DFT results

[r²SCAN] Mg₂Ni₄ZnGe₃ (space group No. 115): compression modulus = 116 GPa
[r2SCAN + spin-orbit coupling] ScP3O9 (space group Cc), holes (remark: The holes are so heavy that they may hop rather than move in bands, which the calculation assumes): Seebeck coefficient S at T = 600 K and doping concentration 1e+18 cm⁻³ = 771 μV/K, Seebeck coefficient S at T = 600 K and doping concentration 1e+19 cm⁻³ = 572 μV/K, Seebeck coefficient S at T = 600 K and doping concentration 1e+20 cm⁻³ = 374 μV/K, Seebeck coefficient S at T = 600 K and doping concentration 1e+21 cm⁻³ = 172 μV/K
[r²SCAN] YAuO3 (space group P21/m): mean atoms-in-molecules (AIM) basin volume for Y = 12.0 Å3, mean atoms-in-molecules (AIM) basin volume for Au = 16.9 Å3, mean atoms-in-molecules (AIM) basin volume for O = 11.7 Å3
[SevenNet-l3i5 (machine-learned potential)] BeZn2S3 (space group P3m1): mean atomic volume = 18.3 Å^3/atom
[r2SCAN+U shifted to the HSE06 gap] K2NaMnF6 (space group I4/mmm): absorption threshold for vertical transitions at α = 1 μm⁻¹ = 3.61 eV, theoretical optical absorption onset relative to E_g = 0.08 eV, direct contribution to the absorption coefficient at 589 nm = 0.00 per μm, η_max of an ideal 0.5 μm thick solar cell (direct transitions only) = 0.7 %
[r²SCAN] Na₂CaOsO₆ (space group No. 14): VB1–VB2 splitting = 0.00 eV
[r²SCAN] Hg₂Ge₂AsP₃ (100) (space group No. 5), AsP termination above HgGe: work function Φ = 5.37 eV
[r²SCAN] Ca₂Mg (space group No. 123): interband contribution to ε_2 at 3 eV = 4.2, interband contribution to ε_2 at 5 eV = 2.5
[r2SCAN+rVV10] Ba₂CaNpS₆ (space group No. 14): hole effective mass along the b axis = 4.7 mₑ, hole effective mass at 7° from the c axis = 8.1 mₑ, effective mass of holes at 7° to the bc-plane normal = 24 mₑ
[r2SCAN with HSE06 band edges] GaAl₃O₆ (space group No. 2), O vacancy (VO), site 2i at 0.12 0.83 0.67, in the growth that favours it most (remark: further charges may be stable): defect formation enthalpy with the Fermi energy at midgap = 2.08 eV
[PBEsol] Ba₂SrO₃ (space group No. 63): low-frequency dielectric constant = 22.0
[r2SCAN with HSE06's shift] melt-quenched amorphous indium aluminum silicon tin oxide (In₀.₃₆Al₀.₂₇Si₀.₂₃Sn₀.₁₄O₁.₆₈₅) (remark: a learned potential made the glass): theoretical Tauc optical gap = 3.370 eV, refractive index n at λ = 633 nm = 1.809
[r2SCAN+U] CaZn₂MnF₈ (space group No. 82): Ca-site V_zz = -0.46 ×10²¹ V/m², electric field gradient asymmetry η at the calcium nucleus = 0.00, magnitude of the Ca quadrupole coupling constant = 0.453 MHz, highest nuclear quadrupole resonance frequency of calcium = 0.097 MHz, Mn-site V_zz = 0.022 ×10²¹ V/m², electric field gradient asymmetry η at the manganese nucleus = 0.00
[r²SCAN] Li7AsN4 (space group P42/nmc): r2SCAN gap without SOC = 3.42 eV
[r²SCAN] Co2Pd (space group Fd-3m): Co-site V_zz = -5.94 ×10²¹ V/m², electric field gradient asymmetry η at the cobalt nucleus = 0.00, magnitude of the Co quadrupole coupling constant = 60.3 MHz, highest nuclear quadrupole resonance frequency of cobalt = 12.9 MHz, Pd-site V_zz = 0.00 ×10²¹ V/m²
[r²SCAN] low-temperature argyrodite Li₆AsS₅I: pressure derivative of the band gap = -35.3 meV/GPa, theoretical hydrostatic deformation potential of the gap (dE_g/dlnV) = 0.97 eV, theoretical slope of the minimum direct gap vs. ln(V/V_0) = 0.97 eV, bulk modulus of elasticity = 27.6 GPa